Calculated properties

crystal, symmetry, case, theory, result
CaMgO2, Pmmn, in the MgCdO2 lattice, TASK, calculated band gap 5.94 eV
Al4B6O15, R3, "boron on the aluminum site, crystallographic site 3a located at 0, 0, 0", r2SCAN with HSE06 band edges, zero phonon line (hole capture at charge -1) 5.92 eV; relaxation energy (hole capture at charge -1) 2.03 eV; mean phonon energy (hole capture at charge -1) 100 meV; classical barrier to nonradiative capture (hole capture at charge -1) 1.87 eV; emission peak if radiative (hole capture at charge -1) 3.89 eV; emission width at 300 K (hole capture at charge -1) 1.08 eV
AlZr2, Cmcm, -, r2SCAN meta-GGA, "electrons per atom (filled shells, Zr 4d) 3.1; band centre from the Fermi level (filled shells, Zr 4d) -1.55 eV; electrons per atom (filled shells, Al 3p) 2.3; band centre from the Fermi level (filled shells, Al 3p) -2.27 eV"
ZrTiB4, P6/mmm, -, HSE06 hybrid DFT, density of states within about 0.2 eV of the Fermi level 0.105 states/eV per atom